Computed values

C13H14O5 [P21] | r²SCAN+rVV10 | closest C–H contact distance 1.08 Å | closest C–O contact distance 1.21 Å | shortest C–C distance 1.39 Å
La3O8 [P-31m] | HSE06 hybrid DFT (remark: doubtful: it includes the strain energy of another functional's geometry) | E_form -1.01 eV per atom
BaFSbSr [P4/nmm] | HSE06 hybrid DFT | computed lowest direct band-gap energy E_dir 1.556 eV
Br6K2LaLi [P21/c] | r²SCAN+rVV10 | mean Bader basin volume V_Bader of K 21.9 Å3 | mean Bader basin volume V_Bader of Li 4.0 Å3 | mean Bader basin volume V_Bader of La 21.4 Å3 | mean Bader basin volume V_Bader of Br 41.5 Å3
interface between crystalline Hf3TiC4 and a-ZrO2 | r2SCAN meta-GGA (remark: a learned potential made the glass; this method failed its lab check) | metal gate effective work function 4.386 eV
Ga4O7Sn [Pmn21] | r2SCAN meta-GGA | root-mean-square displacement of Ga along one axis at 0 K 0.040 Å | root-mean-square displacement of Sn along one axis at 0 K 0.040 Å | root-mean-square displacement of O along one axis at 0 K 0.061 Å
CsAuCdSe2 [Cmme], -1.5% biaxial strain in the (001) plane | r2SCAN meta-GGA | total energy per atom referenced to zero strain 1.138 meV per atom | average of the two in-plane principal stresses (tension taken as positive) -0.395 GPa
GeNTi6 [R-3m], (21-31) surface | r2SCAN meta-GGA | electron work function 4.06 eV
IO6RaTl [P312] | HSE06 hybrid DFT | computed minimum vertical gap between the valence and conduction bands 3.14 eV | computed band gap including spin-orbit coupling 3.08 eV | computed smallest same-k valence-to-conduction gap with SOC 3.12 eV
MgPt6Sb [P4/mmm] | r2SCAN meta-GGA | density of states at the Fermi level 0.53 per eV per atom
Ag3Al2Sr [Cmcm] | r2SCAN meta-GGA | volume-normalised absorption cross-section of a small spherical particle in water over 400–700 nm 20 μm²/μm³ | volume-normalised absorption cross-section of a small spherical particle in water over 700–1350 nm 5.5 μm²/μm³
amorphous Li37.5P12.5S50 (at.%) | r²SCAN+rVV10 (remark: a learned potential made the glass) | mass density 1.94 g cm⁻³